Computed values

crystal; space group; case; method; result
SrCaMgSbAs; Cmc21; at a temperature of 300 K; r2SCAN+rVV10; "lattice thermal conductivity 2.8 W/(m K); isotopically pure lattice thermal conductivity 2.8 W/(m K); lattice thermal conductivity in 100 nm grains 1.9 W/(m K); lattice thermal diffusivity 2.1 mm²/s; isochoric heat capacity 1.35 MJ/(m³ K); heat capacity weighted anharmonic linewidth percent of frequency 1.3"
TeSe2; C2; at a temperature of 600 K; r2SCAN+rVV10; "lattice thermal conductivity (a) 0.52 W/(m K); lattice thermal conductivity (b) 0.75 W/(m K); lattice thermal conductivity (c) 1.8 W/(m K)"
Y2GeTe4; C2/m; at a temperature of 300 K; r2SCAN+rVV10; "lattice thermal conductivity 0.86 W/(m K); isotopically pure lattice thermal conductivity 0.86 W/(m K); lattice thermal conductivity in 100 nm grains 0.71 W/(m K); lattice thermal diffusivity 0.69 mm²/s; isochoric heat capacity 1.24 MJ/(m³ K); heat capacity weighted anharmonic linewidth percent of frequency 6.0"
AuRhS2; C2/c; at a temperature of 600 K; r²SCAN; "lattice thermal conductivity (a) 4.3 W/(m K); lattice thermal conductivity (b) 6.2 W/(m K); lattice thermal conductivity (c) 5.9 W/(m K)"
SrHfGe2O7; C2; at a temperature of 600 K; r²SCAN; "lattice thermal conductivity (a) 1.9 W/(m K); lattice thermal conductivity (b) 1.3 W/(m K); lattice thermal conductivity (c) 2.0 W/(m K)"
BaGeB2Se6; P1; at 600 K; r²SCAN; "lattice thermal conductivity (a) 1.1 W/(m K); lattice thermal conductivity (b) 0.94 W/(m K); lattice thermal conductivity (c) 0.92 W/(m K)"
MnSeO4; Pnma; at a temperature of 300 K; r2SCAN+U; "lattice thermal conductivity 1.8 W/(m K); isotopically pure lattice thermal conductivity 1.8 W/(m K); lattice thermal conductivity in 100 nm grains 1.5 W/(m K); lattice thermal diffusivity 0.77 mm²/s; isochoric heat capacity 2.28 MJ/(m³ K); heat capacity weighted anharmonic linewidth percent of frequency 4.9"
brownmillerite Sr2ScGaO5; -; at a temperature of 600 K; r²SCAN; "lattice thermal conductivity 1.9 W/(m K); isotopically pure lattice thermal conductivity 1.9 W/(m K); lattice thermal conductivity in 100 nm grains 1.7 W/(m K); lattice thermal diffusivity 0.69 mm²/s; isochoric heat capacity 2.75 MJ/(m³ K); heat capacity weighted anharmonic linewidth percent of frequency 7.2"